{"compound": "VWZr2", "space_group": "R-3m", "method": "PBEsol+SOC", "net magnetic moment [μB/atom]": 0.00}
{"compound": "Fe5GaHf6", "space_group": "Immm", "method": "r2SCAN meta-GGA", "net magnetic moment [μB/atom]": 0.00}
{"compound": "AsN2U2", "space_group": "P-3m1", "method": "r2SCAN meta-GGA", "net magnetic moment [μB/atom]": 0.60}
{"compound": "Co3FeY2", "space_group": "P63/mmc", "system": "(10-10) surface plane, 4.4 Å thin film", "method": "LDA+SOC", "net magnetic moment [μB/atom]": 0.92}
{"compound": "Ga3PV12", "space_group": "Pmmm", "method": "r2SCAN meta-GGA", "net magnetic moment [μB/atom]": 0.00}
{"compound": "Ca3IrO5", "space_group": "Amm2", "method": "r2SCAN meta-GGA", "remark": "the magnetic order is undecided", "net magnetic moment [μB/atom]": 0.06}
{"compound": "NaAgGa2O4", "space_group": "I-4", "method": "r2SCAN meta-GGA", "net magnetic moment [μB/atom]": 0.00}
{"compound": "AgF4Hg", "space_group": "I4/mcm", "method": "r2SCAN meta-GGA", "remark": "the magnetic order is undecided", "net magnetic moment [μB/atom]": 0.17}
{"compound": "Ba2GdO6Sb double perovskite", "method": "r2SCAN0", "net magnetic moment [μB/atom]": 0.70}
{"compound": "Ba3HfO15Ta4", "space_group": "Pc", "method": "r2SCANh", "net magnetic moment [μB/atom]": 0.00}
{"compound": "PrSiSm", "space_group": "I4/mmm", "method": "r2SCAN+rVV10", "remark": "4f moments left out", "net magnetic moment [μB/atom]": 0.00}
{"compound": "C30H15IN9", "space_group": "P1", "system": "at 2 GPa", "method": "vdW-DF2", "remark": "doubtful: the cell isn't fully relaxed", "net magnetic moment [μB/atom]": 0.02}
{"compound": "Co3F5O", "space_group": "Pm", "method": "r2SCAN+U", "net magnetic moment [μB/atom]": 0.00}
{"compound": "PaPuGa6", "space_group": "P-6m2", "method": "r2SCAN meta-GGA", "net magnetic moment [μB/atom]": 0.57}
{"compound": "Ru5Mn3", "space_group": "I4/mmm", "method": "MS-B86bl", "remark": "not the ground state", "net magnetic moment [μB/atom]": 0.49}
{"compound": "EuIr2Si2", "space_group": "I4/mmm", "method": "PBE0", "net magnetic moment [μB/atom]": 1.39}
{"compound": "O8P2PbV", "space_group": "C2/m", "method": "r2SCAN+U", "net magnetic moment [μB/atom]": 0.00}
{"compound": "Cd5HgO6", "space_group": "C2/m", "method": "r2SCAN meta-GGA", "net magnetic moment [μB/atom]": 0.00}
{"compound": "LaO5W", "space_group": "P-1", "method": "r2SCAN+rVV10", "remark": "the magnetic order is undecided", "net magnetic moment [μB/atom]": 0.07}
{"compound": "ThMgAu2", "space_group": "Fm-3m", "method": "r2SCAN meta-GGA", "net magnetic moment [μB/atom]": 0.00}
{"compound": "KO8S2V", "space_group": "C2/m", "method": "rMGGAC", "net magnetic moment [μB/atom]": 0.17}
{"compound": "Fe2LiO6Tc", "space_group": "P1", "method": "r2SCAN+U", "net magnetic moment [μB/atom]": 0.20}
{"compound": "Hf2Li2MnSe6", "space_group": "C2/m", "method": "r2SCAN meta-GGA", "net magnetic moment [μB/atom]": 0.00}
{"compound": "ottemannite S3Sn2", "space_group": "Pnma", "method": "HSE06+D3", "net magnetic moment [μB/atom]": 0.00}
{"compound": "Cs6Fe2O5", "space_group": "Cm", "method": "r2SCAN+U+rVV10", "net magnetic moment [μB/atom]": 0.00}
{"compound": "MnSn", "space_group": "P213", "method": "MS1", "net magnetic moment [μB/atom]": 1.78}
{"compound": "ZnRh2", "space_group": "Fd-3m", "system": "on the lattice of MgRh2", "method": "r2SCAN meta-GGA", "remark": "doubtful", "net magnetic moment [μB/atom]": 0.18}
{"compound": "AuFe2I8Tl", "space_group": "C2/m", "method": "r2SCAN+U+rVV10", "net magnetic moment [μB/atom]": 0.00}
{"compound": "BO3Tm", "space_group": "Ama2", "method": "r2SCAN meta-GGA", "remark": "4f moments left out", "net magnetic moment [μB/atom]": 0.00}
{"compound": "Cl5Cs2FIr", "space_group": "I4mm", "method": "r2SCAN+rVV10", "net magnetic moment [μB/atom]": 0.11}
{"compound": "Be2MgN2", "space_group": "P-3m1", "method": "r2SCAN meta-GGA", "net magnetic moment [μB/atom]": 0.00}
{"compound": "CuO6SrTe", "space_group": "P312", "method": "r2SCAN meta-GGA", "net magnetic moment [μB/atom]": 0.00}